First-principles data

crystal & symmetry & system & method & result \\
\hline
SnPb4SeTe4 & C2/m & +1% uniaxial strain along [001] & HSE & longest distance from Sn to its first shell of neighbours 3.178 Å; mean transverse strain -0.318 % \\
YCuSnS3 & P21/m & +1.5% biaxial strain in the (001) plane & HSE & longest distance from Sn to its first shell of neighbours 2.679 Å; strain normal to the (001) plane -1.125 % \\